{"compound": "trigonal hafnium tungstate", "space_group": "P-3m1", "method": "r2SCAN+rVV10", "remark": "doubtful: it relaxed to a cell whose proportions differ from the given one's by over 8%", "conventional cell volume [Å³]": 169.1, "number of formula units Z": 1}
{"compound": "monoclinic Hf2CrMn2Fe", "space_group": "C2/m", "method": "MACE-MPA-0 (machine-learned potential)", "conventional cell volume [Å³]": 174.0, "number of formula units Z": 2, "volume per atom [Å³]": 14.50}
{"compound": "orthorhombic CaZn", "space_group": "Cmcm", "method": "LDA", "conventional cell volume (8 atoms) [Å³]": 191.7, "volume per atom [Å³]": 23.96}
{"compound": "tetragonal Ca5RhPd4", "space_group": "P4/mmm", "method": "r²SCAN", "conventional cell volume (10 atoms) [Å³]": 210.0, "volume per atom [Å³]": 21.00}
{"compound": "orthorhombic Mg2CdZn2Se5", "space_group": "Imm2", "method": "r2SCAN+rVV10", "conventional cell volume [Å³]": 499.4, "number of formula units Z": 2}
{"compound": "Y2Pd2In", "space_group": "P4/mbm", "method": "r²SCAN", "conventional cell volume [Å³]": 219.9, "number of atoms in the cell": 10, "volume per atom [Å³]": 21.99}
{"compound": "Cu2GeS3", "space_group": "Cmc21", "method": "PBEsol", "conventional cell volume (24 atoms) [Å³]": 429.9}
{"compound": "GaNbO3", "space_group": "R-3", "method": "r²SCAN", "conventional cell volume (hexagonal axes, Z = 6) [Å³]": 497.1, "volume per atom [Å³]": 16.57}
{"compound": "hexagonal Zr2S", "space_group": "P6_3/mmc", "method": "PBEsol", "conventional cell volume [Å³]": 118.4, "number of formula units Z": 2}
{"compound": "orthorhombic NdBr2Cl", "space_group": "Cmcm", "method": "r2SCAN+rVV10", "conventional cell volume [Å³]": 459.2, "number of atoms in the cell": 16}
{"compound": "trigonal PdPtTe4", "space_group": "P-3m1", "method": "r²SCAN", "conventional cell volume [Å³]": 152.5, "number of atoms in the cell": 6, "volume per atom [Å³]": 25.41}
{"compound": "monoclinic Hg7SeSTe5", "space_group": "Cm", "method": "PET-OMAD-S (machine-learned potential)", "conventional cell volume [Å³]": 902.9, "number of formula units Z": 2}
{"compound": "tetragonal CdZnO2", "space_group": "P4/mmm", "method": "PW91", "conventional cell volume [Å³]": 48.15, "number of atoms in the cell": 4}
{"compound": "trigonal Nb2SSe3", "space_group": "P3m1", "method": "LDA", "conventional cell volume (6 atoms) [Å³]": 120.7}
{"compound": "orthorhombic TiW", "space_group": "Pmm2", "method": "LDA", "conventional cell volume [Å³]": 124.6, "number of atoms in the cell": 8}
{"compound": "corundum-type gallium oxide", "method": "SevenNet-l3i5 (machine-learned potential)", "conventional cell volume (hexagonal axes, 30 atoms) [Å³]": 302.0}
{"compound": "orthorhombic Mn3PtO6", "space_group": "Cmmm", "method": "r2SCAN+U", "conventional cell volume (20 atoms) [Å³]": 211.4}
{"compound": "cubic Na3Rh4Si4", "space_group": "I-43m", "method": "r²SCAN", "conventional cell volume [Å³]": 392.5, "number of formula units Z": 2, "volume per atom [Å³]": 17.84}
{"compound": "Rb4SSe", "space_group": "P4/mmm", "method": "HSE06", "conventional cell volume (6 atoms) [Å³]": 248.8}
{"compound": "MnCo", "space_group": "Pm-3m", "method": "PBEsol", "conventional cell volume [Å³]": 22.16, "number of formula units Z": 1, "volume per atom [Å³]": 11.08}
{"compound": "rhombohedral BaPd2Si", "space_group": "R-3m", "method": "PBEsol", "conventional cell volume (hexagonal axes) [Å³]": 263.2, "number of atoms in the cell": 12, "volume per atom [Å³]": 21.94}
{"compound": "trigonal Ga2PSe", "space_group": "P-3m1", "method": "rev-vdW-DF2", "conventional cell volume [Å³]": 183.8, "number of atoms in the cell": 8}
{"compound": "tetragonal Ti2RhGa", "space_group": "P4/mmm", "method": "r²SCAN", "conventional cell volume (Z = 1) [Å³]": 60.48}
{"compound": "monoclinic Rb3InOS2", "space_group": "C2/m", "method": "r2SCAN+rVV10", "conventional cell volume (28 atoms) [Å³]": 822.1}
{"compound": "monoclinic HgAlGaSe2Te2", "space_group": "C2", "method": "MACE-MPA-0+D3(BJ) (machine-learned potential)", "conventional cell volume (Z = 2) [Å³]": 405.3, "volume per atom [Å³]": 28.95}
{"compound": "orthorhombic Pb3HfTi2O9", "space_group": "Cmm2", "method": "PBEsol", "conventional cell volume (Z = 2) [Å³]": 391.0}
{"compound": "tetragonal CsLiI2", "space_group": "P4/nmm", "method": "MS0", "conventional cell volume [Å³]": 338.8, "number of formula units Z": 2}
{"compound": "AgSbS2", "space_group": "Fd-3m", "method": "r²SCAN", "conventional cell volume [Å³]": 1364, "number of atoms in the cell": 64}
{"compound": "orthorhombic P2TaNbO8", "space_group": "Immm", "method": "MACE-MPA-0+D3(BJ) (machine-learned potential)", "conventional cell volume [Å³]": 239.9, "number of formula units Z": 2}
{"compound": "rock salt lithium fluoride", "method": "PBE+D4", "conventional cell volume (Z = 4) [Å³]": 66.06, "volume per atom [Å³]": 8.258}
{"compound": "trigonal HfZrN2", "space_group": "P-3m1", "method": "PET-OMAD-S (machine-learned potential)", "conventional cell volume [Å³]": 92.30, "number of atoms in the cell": 8}
{"compound": "tetragonal Sn3PbF12", "space_group": "P4/mmm", "method": "r²SCAN", "conventional cell volume (16 atoms) [Å³]": 343.7}